DFT results

With DFT-r2SCAN, we obtain for scandium aluminum oxide (ScAl3O6) [Cm] a volume per atom of 9.6 A^3/atom.
With HSE06+D3, we obtain for CuOCl [Pmmn] a magnetic moment per atom of 0.00 μ_B/atom.
Calculations on intermetallic CaIr [Pm-3m] with DFT-PBE yield a volume per atom of 19.8 A^3/atom.
Calculations on CaGeAs [Cmcm] with r2SCAN, for the best-conducting or the mean polarisation yield an energy ħω_pl of the lowest plasma resonance (highest-conductivity or mean polarisation) of 14.26 eV.